Simulation summary

r²SCAN predicts that YCoIr (#74) has an E_f of -0.6 eV per atom.
rev-vdW-DF2 predicts that HfZr2VSe8 (#10) has an E_f of -1.2 eV per atom.
r²SCAN gives La2Ir3AuAs4 (P-4m2) an E_f of -0.8 eV per atom.
r²SCAN predicts that In3HfF7 (Cm) has an E_f of -2.8 eV per atom.